Q: What does DFT (r2SCAN) give for Ir₂Ag₃LiO₆ (C2/m)?
A: The on-site magnetic moment m_Ir is 0.45 μB.

Task: estimate the DFT (r2SCAN) result for Co4Cu (I4/m).
Answer: on-site magnetic moment m_Co 1.95 μB and on-site magnetic moment m_Cu 0.08 μB

Task: estimate the DFT (r2SCAN) result for FeV₃Nb₂ (P6₃/mmc).
Answer: on-site magnetic moment m_V -0.20 μB and on-site magnetic moment m_Fe 1.73 μB

Task: estimate the DFT (r2SCAN) result for Ti6Fe5Zn (Immm).
Answer: on-site magnetic moment m_Zn -0.07 μB

Q: What does r2SCAN+U give for Cr₂Cu₃O₈ (P1̄)?
A: The on-site magnetic moment m_Cr is -0.59 μB.

Task: estimate the r2SCAN+U result for VYbLi₂F₈ (I4̄).
Answer: on-site magnetic moment m_Yb -0.95 μB and on-site magnetic moment m_V 1.62 μB

Task: estimate the DFT (r2SCAN) result for Sn₃Rh₂CoMg₃ (P6̄2m).
Answer: on-site magnetic moment m_Co 0.91 μB

Q: What does DFT (r2SCAN) give for Rh₂MnZr (P4/mmm)?
A: The on-site magnetic moment m_Zr is -0.08 μB, the on-site magnetic moment m_Mn is 4.08 μB and the on-site magnetic moment m_Rh is 0.37 μB.

Q: What does DFT (r2SCAN) give for Al₂AgBa (R3̄m)?
A: The on-site magnetic moment m_Ba is 0.12 μB and the on-site magnetic moment m_Al is 0.06 μB.

Q: What does r2SCAN+rVV10 give for AlBa₃O (Pm3̄m)?
A: The on-site magnetic moment m_Al is 0.31 μB.

Task: estimate the r2SCAN+U result for Na₃VBO₇P (P2₁/m).
Answer: on-site magnetic moment m_V 1.52 μB

Q: What does DFT (r2SCAN) give for Na5(CN2)3 (Im-3m)?
A: The on-site magnetic moment m_N is 0.08 μB.

Task: estimate the r2SCAN+U+rVV10 result for VMnK₂Br₆ (P2₁/c).
Answer: on-site magnetic moment m_Mn 4.56 μB and on-site magnetic moment m_V 2.63 μB

Task: estimate the DFT (r2SCAN) result for Pt₂Rh₃Co₃ (Pmmm).
Answer: on-site magnetic moment m_Pt 0.32 μB

Q: What does r2SCAN+rVV10 give for PuIBrF (R3m)?
A: The on-site magnetic moment m_Pu is 4.48 μB and the on-site magnetic moment m_I is -0.04 μB.

Task: estimate the DFT (r2SCAN) result for AgFe₂Sc₅ (I4/mcm).
Answer: on-site magnetic moment m_Fe 2.43 μB

Task: estimate the r2SCAN+U result for BaMn4O8 (I4/m).
Answer: on-site magnetic moment m_Mn 3.09 μB

Q: What does DFT (r2SCAN) give for Cd₂SrNaF₈ (Pmmm)?
A: The on-site magnetic moment m_Cd is 0.05 μB.

Q: What does DFT (r2SCAN) give for NiFe₄Ti₅ (P4/mmm)?
A: The on-site magnetic moment m_Ni is 0.35 μB.

Q: What does DFT (r2SCAN) give for PuCd₂NaO₆ (R3)?
A: The on-site magnetic moment m_Pu is 1.20 μB.

Q: What does r2SCAN+rVV10 give for Eu2O(OH)2 (P-3m1)?
A: The on-site magnetic moment m_Eu is 6.66 μB.

Task: estimate the DFT (r2SCAN) result for CrMnLi₂Se₄ (P2/m).
Answer: on-site magnetic moment m_Mn 3.99 μB and on-site magnetic moment m_Cr 2.93 μB

Measurements on UAsS (P4/nmm) find an ordered moment of 1.2 μB (ZrSiS type, for U).
Task: estimate the DFT (r2SCAN) result for UAsS (P4/nmm).
Answer: on-site magnetic moment m_U 2.39 μB and on-site magnetic moment m_S -0.04 μB

Q: What does r2SCAN+U give for Mn₂NiLi₅O₈ (C2/m)?
A: The on-site magnetic moment m_Ni is 1.05 μB and the on-site magnetic moment m_Mn is 2.61 μB.